With r2SCAN, we obtain for Mn2Pt9Sn (space group P4/mmm) a manganese 3d density of states at the Fermi energy per eV per manganese atom of 0.22, a platinum 5d density of states at the Fermi energy per eV per platinum atom of 0.74, a tin 5s density of states at the Fermi energy per eV per tin atom of 0.080 and a tin 5p density of states at the Fermi energy per eV per tin atom of 0.14.
Calculations on the Sr-Ca-Mg-Ni compound SrCaMg2Ni (space group P4/mmm, #123) with r2SCAN yield a strontium 4d density of states at the Fermi energy per eV per strontium atom of 0.94, a calcium 3d density of states at the Fermi energy per eV per calcium atom of 0.38 and a nickel 3d density of states at the Fermi energy per eV per nickel atom of 0.35.
With r2SCAN+rVV10, we obtain for YSn2Se4 (space group Cmcm) an yttrium 4d density of states at the Fermi energy per eV per yttrium atom of 0.22, a tin 5s density of states at the Fermi energy per eV per tin atom of 0.33, a tin 5p density of states at the Fermi energy per eV per tin atom of 0.099 and a selenium 4p density of states at the Fermi energy per eV per selenium atom of 0.32.
With r2SCAN, we obtain for Au4InSn3 (space group P2/c) a gold 5d density of states at the Fermi energy per eV per gold atom of 0.084, an indium 5s density of states at the Fermi energy per eV per indium atom of 0.13, an indium 5p density of states at the Fermi energy per eV per indium atom of 0.43, a tin 5s density of states at the Fermi energy per eV per tin atom of 0.072 and a tin 5p density of states at the Fermi energy per eV per tin atom of 0.59.
With r2SCAN, we obtain for the Ca-Rh-Zn-Ga compound Ca2Rh4ZnGa3 (space group P-4m2, #115) a calcium 3d density of states at the Fermi energy per eV per calcium atom of 0.16, a rhodium 4d density of states at the Fermi energy per eV per rhodium atom of 0.33, a zinc 3d density of states at the Fermi energy per eV per zinc atom of 0.011, a gallium 4s density of states at the Fermi energy per eV per gallium atom of 0.058 and a gallium 4p density of states at the Fermi energy per eV per gallium atom of 0.31.
With r2SCAN, we obtain for the La-Pd-Pt-Sn compound La2PdPtSn4 (space group Amm2, #38) a lanthanum 5d density of states at the Fermi energy per eV per lanthanum atom of 0.58, a lanthanum 4f density of states at the Fermi energy per eV per lanthanum atom of 0.10, a palladium 4d density of states at the Fermi energy per eV per palladium atom of 0.25, a platinum 5d density of states at the Fermi energy per eV per platinum atom of 0.21, a tin 5s density of states at the Fermi energy per eV per tin atom of 0.057 and a tin 5p density of states at the Fermi energy per eV per tin atom of 0.27.
With r2SCAN, we obtain for the Ti-Ag-Ga compound Ti5AgGa3 (space group P63/mcm, #193) a titanium 3d density of states at the Fermi energy per eV per titanium atom of 1.00, a silver 4d density of states at the Fermi energy per eV per silver atom of 0.055, a gallium 4s density of states at the Fermi energy per eV per gallium atom of 0.008 and a gallium 4p density of states at the Fermi energy per eV per gallium atom of 0.12.
With r2SCAN, we obtain for Ca2Ir3ZnGe4 (space group P-4m2) a calcium 3d density of states at the Fermi energy per eV per calcium atom of 0.40, an iridium 5d density of states at the Fermi energy per eV per iridium atom of 0.67, a zinc 3d density of states at the Fermi energy per eV per zinc atom of 0.019, a germanium 4s density of states at the Fermi energy per eV per germanium atom of 0.034 and a germanium 4p density of states at the Fermi energy per eV per germanium atom of 0.45.
With r2SCAN, we obtain for La6Co13In (space group I4/mcm) a lanthanum 5d density of states at the Fermi energy per eV per lanthanum atom of 0.55, a lanthanum 4f density of states at the Fermi energy per eV per lanthanum atom of 0.063, a cobalt 3d density of states at the Fermi energy per eV per cobalt atom of 0.60, an indium 5s density of states at the Fermi energy per eV per indium atom of 0.012 and an indium 5p density of states at the Fermi energy per eV per indium atom of 0.53.
Calculations on titanium vanadium gold nitride (Ti2VAuN) (space group P4/mmm, #123) with r2SCAN yield a titanium 3d density of states at the Fermi energy per eV per titanium atom of 0.86, a vanadium 3d density of states at the Fermi energy per eV per vanadium atom of 0.45, a gold 5d density of states at the Fermi energy per eV per gold atom of 0.14 and a nitrogen 2p density of states at the Fermi energy per eV per nitrogen atom of 0.034.
With r2SCAN, we obtain for lithium manganese uranium selenide (Li3MnU2Se6) (space group C2/m, #12) a manganese 3d density of states at the Fermi energy per eV per manganese atom of 0.093, a uranium 6d density of states at the Fermi energy per eV per uranium atom of 0.058, a uranium 5f density of states at the Fermi energy per eV per uranium atom of 0.91 and a selenium 4p density of states at the Fermi energy per eV per selenium atom of 0.055.
Calculations on Sr2Cu4SbAs3 (space group P-4m2) with r2SCAN yield a strontium 4d density of states at the Fermi energy per eV per strontium atom of 0.15, a copper 3d density of states at the Fermi energy per eV per copper atom of 0.16, an antimony 5s density of states at the Fermi energy per eV per antimony atom of 0.047, an antimony 5p density of states at the Fermi energy per eV per antimony atom of 0.41, an arsenic 4s density of states at the Fermi energy per eV per arsenic atom of 0.024 and an arsenic 4p density of states at the Fermi energy per eV per arsenic atom of 0.42.
Calculations on the Sr-In-Bi compound SrIn2Bi (space group P4/mmm, #123) with r2SCAN+rVV10 yield a strontium 4d density of states at the Fermi energy per eV per strontium atom of 0.28, an indium 5s density of states at the Fermi energy per eV per indium atom of 0.11, an indium 5p density of states at the Fermi energy per eV per indium atom of 0.37, a bismuth 6s density of states at the Fermi energy per eV per bismuth atom of 0.040 and a bismuth 6p density of states at the Fermi energy per eV per bismuth atom of 0.34.
With r2SCAN, we obtain for manganese hafnium nitride (MnHf4N5) (space group I4/m, #87) a manganese 3d density of states at the Fermi energy per eV per manganese atom of 0.20, a hafnium 5d density of states at the Fermi energy per eV per hafnium atom of 0.32 and a nitrogen 2p density of states at the Fermi energy per eV per nitrogen atom of 0.065.
Calculations on NiRhPt (space group Cmcm) with r2SCAN yield a nickel 3d density of states at the Fermi energy per eV per nickel atom of 1.21, a rhodium 4d density of states at the Fermi energy per eV per rhodium atom of 1.09 and a platinum 5d density of states at the Fermi energy per eV per platinum atom of 0.67.
With r2SCAN+rVV10, we obtain for tantalum platinum selenide (TaPt2Se3) (space group P21/m, #11) a platinum 5d density of states at the Fermi energy per eV per platinum atom of 0.33, a tantalum 5d density of states at the Fermi energy per eV per tantalum atom of 0.40 and a selenium 4p density of states at the Fermi energy per eV per selenium atom of 0.28.